According to PET-MAD-S 1.6 (machine-learned potential), ordered Ti3Al0.5In0.5C (Fm-3m) has a S-wave velocity of the polycrystalline material of 3.790 km/s and an elastic-constant Debye temperature T_D of 512.7 K.
At the r2SCAN meta-GGA level, LaAg3B2 (P6/mmm) shows a lowest zone-center optical phonon frequency (negative if imaginary) of 85.70 cm^-1.
At the GGA-PBEsol level, antifluorite Li2Te (Fm-3m) (-1.2% uniaxial strain along [111]) shows a directional harmonic mean hole mass ⟨1/m_h*⟩⁻¹ of 0.447 mₑ, a G_H of 18.97 GPa, a VRH-averaged elastic modulus E of 46.43 GPa, an E_strained − E_unstrained of 0.506 meV atom⁻¹ and an applied uniaxial stress (σ > 0 for tension) of -0.603 GPa.
At the GGA-PBEsol level, hcp hafnium (P6_3/mmc) (+6.75% shear deformation between [1-100] and [11-20]) (remark: without LO-TO splitting) shows a highest optical phonon frequency at Γ of 101 cm^-1.